compound, symmetry, method, reflectance at 450 nm [%], reflectance at 550 nm [%], reflectance at 633 nm [%], reflectance at 650 nm [%]
YZn9In2, R-3m, DFT-r2SCAN, 75, 74, 74, 74
TiPt8Cu2, C2/m, DFT-r2SCAN, 64, 70, 69, 69
Co5AuS8, F-43m, DFT-r2SCAN, 41, 43, 44, 43
Y4ScS4, I4/m, DFT-r2SCAN, 42, 57, 68, 69
Sc3Se2S, Immm, DFT-r2SCAN, 12, 48, 63, 64
Ga8Al, I4/mmm, DFT-r2SCAN, 93, 92, 90, 90
La2YPd4Sn3, P-4m2, DFT-r2SCAN, 38, 45, 50, 52
Hf3ZnO, Cmcm, DFT-r2SCAN, 47, 47, 48, 49
Nb5S4, I4/m, DFT-r2SCAN, 51, 51, 54, 54
Ba2PdPtCu6, R-3m, DFT-r2SCAN, 49, 52, 62, 62
Ca2RuSn2, C2/m, DFT-r2SCAN, 45, 46, 46, 47
Pt9InGa2, P4/mmm, DFT-r2SCAN, 66, 64, 62, 62
Nb5Pt3, Cmmm, DFT-r2SCAN, 57, 60, 62, 63
LaMg4Ni, Pmma, DFT-r2SCAN, 61, 61, 65, 66
TiZnAl, P-6m2, DFT-r2SCAN, 41, 42, 47, 48
Sc2InS, R3m, DFT-r2SCAN, 49, 52, 53, 53